Simulation summary

PaIBr (C2/m) by r2SCAN+rVV10 shifted to the HSE06 gap => long-wavelength refractive index 4.47, high-frequency relative permittivity 19.9, index of refraction at 589 nm 2.87, long-wavelength refractive-index anisotropy 2.389, birefringence (λ = 589 nm) 0.652, photon energy at which the direct absorption coefficient reaches 1 μm⁻¹ 0.52 eV
GaAlSeS (P-3m1) by LDA => hole effective mass (harmonic mean over directions) 0.456 m0
FrGdZnS3 (Cmcm) by r2SCAN+rVV10 => electron mass parallel to the a-axis 0.80 m0, electron effective mass along [001] 2.2 m0, b-axis electron effective mass 5.7 m0
ordered BaSe0.25Te0.75 (Pmmm), under biaxial strain of -2.4% in the (001) plane by SevenNet-l3i5 (machine-learned potential) => strain energy Es 6.449 meV/atom, mean in-plane stress (negative in compression) -1.075 GPa
TiW3 (Fm-3m), V_W migration, path: the easiest by r2SCAN on a learned potential's paths => diffusion barrier 2.68 eV
DyRh3C (Pm-3m) by r2SCAN => interband ε2 at 3 eV 17, interband ε2 at 5 eV 12
Rh21NiPt2 (Immm) by PBEsol+DMFT => largest long-lived d-shell local moment in the paramagnetic state 0.314 μ_B, largest unscreened (instantaneous) d-shell local moment 1.329 μ_B, quasiparticle mass enhancement 1.277
Zr5NiPb3 (P63/mcm) by r2SCAN => NN Zr–Ni separation 2.61 Å, closest Zr–Zr contact distance 2.96 Å, NN Zr–Pb separation 3.01 Å
Ag9BS6 (P1), electrons by HSE06 with spin–orbit coupling => peak thermoelectric power factor per relaxation time at 300 K 1.8 ×10¹⁰ W/(m K² s), peak thermoelectric power factor per relaxation time at 600 K 4.8 ×10¹⁰ W/(m K² s), peak thermoelectric power factor per relaxation time at 900 K 8.3 ×10¹⁰ W/(m K² s)
MnGaSe3 (C2/m) by r2SCAN+rVV10 => in-plane me* 4.0 m0, electron effective mass for density of states calculations 7.3 m0, effective density of states in the conduction band at 300 K 5e+20 cm⁻³, energy difference from the first conduction band to the next with the same spin 0.00 eV, hole effective mass 0.84 m0, intralayer hole effective mass 1.2 m0
YGaI (P-3m1) by r2SCAN+rVV10 => calculated Eg (monolayer) 0.00 eV
Ac2Pa2O7 (Fd-3m) by r2SCAN => number of interstitial electrons per formula unit 0.02
Ba4Zr3O10 (I4/mmm), dysprosium dopant on a barium site, crystallographic site 4e at (0, 0, 0.3), synthesis conditions most favoring the defect by r2SCAN with HSE06 band edges (remark: further charges may be stable) => ΔHf (EF = E_VBM + Eg/2) -0.32 eV
Zn10PdO12 (C2/m), (0 1 0) slab by r2SCAN => surface formation energy 0.87 J/m^2
ScB3N4 (P-43m), ordered P-42m structure by HSE06 (remark: doubtful: a label or description may not fit the structure that was computed) => calculated energy band gap 4.22 eV
Fe3O2F4 (Pm) by r2SCAN+U => volume magnetization μ0M 0.11 T
pilsenite (Bi4Te3), at a temperature of 300 K by r2SCAN+rVV10 => median relaxation time of heat-carrying phonons along the lowest-κ direction 20 ps
Ag2CdGeSe4 (Pc) by HSE06 => calculated energy band gap 1.27 eV
Y6N3SeS2 (C2/m) by r2SCAN => average Y Bader charge 1.80 e, average N Bader charge -2.07 e, average Se Bader charge -1.47 e, average S Bader charge -1.54 e
Ag2HgGeS2Se2 (Fmm2), (1 1 0) slab, 5.8 Å thick film by r2SCAN => surface formation energy 0.42 J/m^2
Ni4AlGe (Pmc21) by r2SCAN => 44 component of the elastic stiffness tensor in Voigt notation 41.1 GPa, 55 component of the elastic stiffness tensor in Voigt notation 92.0 GPa, 66 component of the elastic stiffness tensor in Voigt notation 92.8 GPa
CuVO3F (P-1), at a temperature of 300 K by r2SCAN => median MFP of heat-carrying phonons 17 nm, median group velocity of heat-carrying phonons 3.3 km/s, median heat-carrier lifetime 4.9 ps
Mn3Pd5CuPb (P4/mmm), (0 0 1) slab by r2SCAN (remark: on the Pd side of (001), S next to Pd, H to Mn and Pd) => r2SCAN energy of H2S fragments coadsorbed on neighboring sites -1.15 eV
RbLiPtF6 (P-31c) by HSE06 (remark: doubtful: it includes the strain energy of another functional's geometry) => energy relative to the ordered P312 structure 0.008 meV/atom